Simulation summary

Q: What does PBEsol give for AlGa (space group R-3m)?
A: The density of states within about 0.2 eV of the Fermi level is 0.397 states/eV per atom, the mean Fermi velocity is 14.13 10⁵ m/s, the Drude plasma energy (mean over directions) is 12.53 eV, the Drude plasma energy (in the basal plane) is 12.36 eV, the Drude plasma energy (along c) is 12.86 eV and the resistivity times mean free path, ρλ (mean over directions) is 5.072 10⁻¹⁶ Ω m².

Q: What does r²SCAN+SOC give for the Hf-Mo compound Hf$_{2}$Mo$_{3}$ (space group R-3m)?
A: The density of states within about 0.2 eV of the Fermi level is 0.872 states/eV per atom.